Simulation summary

A missing O atom (VO) in ZnGa2O4 (space group Imma, No. 74) (site 8h at 0 0.01 0.24, in the growth that favours it most) was studied in r²SCAN with HSE06 band edges (remark: further charges may be stable), where its formation energy with Fermi level at valence band top (charge +2) equals -2.84 eV, its formation energy with Fermi level at valence band top (charge +1) equals -0.74 eV and its formation energy with Fermi level at valence band top (charge 0) equals 1.46 eV.
Within r²SCAN+rVV10 with HSE06 band edges, antisite Mg on the Hg sublattice (MgHg) in MgHg2S3 (space group Cmc21, No. 36) (in the growth that favours it most) is found to have a formation energy with Fermi level at valence band top (charge +2) of 0.57 eV and a formation energy with Fermi level at valence band top (charge 0) of -0.03 eV.
Interstitial K in K2Te (space group Fm-3m) (in the growth that favours it most) was studied in r²SCAN+rVV10 with HSE06 band edges, where its formation energy with Fermi level at valence band top (charge +1) equals -2.29 eV and its formation energy with Fermi level at valence band top (charge 0) equals 0.56 eV.
Within r²SCAN with HSE06 band edges, an interstitial H atom (H_i) in ordered BeGe0.5Si0.5P2 (space group I-4, No. 82) (in the growth that favours it most) is found to have a formation energy with Fermi level at valence band top (charge +1) of 1.03 eV and a formation energy with Fermi level at valence band top (charge -1) of 3.51 eV.
Zr on the Ac site (ZrAc) in TmAcWO6 (space group P312, No. 149) (in the growth that favours it most) was studied in r²SCAN with HSE06 band edges (remark: further charges may be stable), where its formation energy with Fermi level at valence band top (charge +1) equals -0.84 eV and its formation energy with Fermi level at valence band top (charge 0) equals 2.83 eV.
Within r²SCAN with HSE06 band edges, Se vacancy in CuMg2GaSe4 (space group I-42m) (in the growth that favours it most) is found to have a formation energy with Fermi level at valence band top (charge +2) of 0.89 eV, a formation energy with Fermi level at valence band top (charge +1) of 2.20 eV, a formation energy with Fermi level at valence band top (charge 0) of 2.46 eV, a formation energy with Fermi level at valence band top (charge -1) of 4.84 eV and a formation energy with Fermi level at valence band top (charge -2) of 7.21 eV.
N on Se's site in Cu3PSe2S2 (space group Pmn21) (site 2a at 0 0.14 0.61, in the growth that favours it most) was studied in r²SCAN with HSE06 band edges, where its formation energy with Fermi level at valence band top (charge 0) equals 2.13 eV and its formation energy with Fermi level at valence band top (charge -1) equals 2.19 eV.
Antisite Cd on the Zn sublattice (CdZn) in ordered Mg0.25Cd0.25Zn0.5Se (space group I-42m, No. 121) (in the growth that favours it most) was studied in r²SCAN+rVV10 with HSE06 band edges, where its formation energy with Fermi level at valence band top (charge 0) equals -0.01 eV.
Within r²SCAN with HSE06 band edges, O vacancy in KC3O4N3 (space group C2/m) (site 8j at 0.05 0.16 0.81, in equilibrium with the phases into which the crystal would decompose) (remark: Its formation energy is below zero at every Fermi level, so either the crystal takes up this defect in bulk, or a competing phase that would limit it isn't listed) is found to have a formation energy with Fermi level at valence band top (charge +2) of 0.24 eV, a formation energy with Fermi level at valence band top (charge +1) of -0.67 eV and a formation energy with Fermi level at valence band top (charge 0) of -0.72 eV.
An interstitial H atom (H_i) in cation-ordered rocksalt Li3NbO4 (in the growth that favours it most) was studied in r²SCAN with HSE06 band edges (remark: further charges may be stable), where its formation energy with Fermi level at valence band top (charge +1) equals -2.12 eV and its formation energy with Fermi level at valence band top (charge -1) equals 7.11 eV.
Within r²SCAN with HSE06 band edges, the Er self-interstitial (Er_i) in Er2HfS5 (space group Pnma, No. 62) (in the growth that favours it most) is found to have a formation energy with Fermi level at valence band top (charge +3) of 0.88 eV.
The S self-interstitial (S_i) in DyPSe3S (space group P-1, No. 2) (in the growth that favours it most) was studied in r²SCAN+rVV10 with HSE06 band edges, where its formation energy with Fermi level at valence band top (charge +2) equals 0.47 eV, its formation energy with Fermi level at valence band top (charge 0) equals 0.87 eV and its formation energy with Fermi level at valence band top (charge -2) equals 5.99 eV.
Li on the Zn site (LiZn) in stannite CuZn2InSe4 (in the growth that favours it most) was studied in r²SCAN with HSE06 band edges, where its formation energy with Fermi level at valence band top (charge 0) equals 0.85 eV and its formation energy with Fermi level at valence band top (charge -1) equals 0.91 eV.
Interstitial H in ilmenite-type LiNbO3 (space group R-3) (in the growth that favours it most) was studied in r²SCAN with HSE06 band edges (remark: further charges may be stable), where its formation energy with Fermi level at valence band top (charge +1) equals -2.59 eV and its formation energy with Fermi level at valence band top (charge -1) equals 5.56 eV.
Within r²SCAN+rVV10 with HSE06 band edges, Al on the Mg site (AlMg) in Sr2MgBiSb (space group Cmc21, No. 36) (in the growth that favours it most) is found to have a formation energy with Fermi level at valence band top (charge +1) of -0.28 eV, a formation energy with Fermi level at valence band top (charge 0) of 0.89 eV and a formation energy with Fermi level at valence band top (charge -1) of 2.39 eV.
Within r²SCAN with HSE06 band edges, interstitial H in Zn4P6ON12 (space group I-43m) (in the growth that favours it most) is found to have a formation energy with Fermi level at valence band top (charge +1) of -1.06 eV and a formation energy with Fermi level at valence band top (charge -1) of 5.10 eV.